Calculated properties

formula; symmetry; case; functional; d_max from S to its first coordination shell [angstrom]; volume strain εV [%]
C2N4O4S3; C2/c; 3 GPa; r²SCAN+D3(BJ); 1.710; -13.18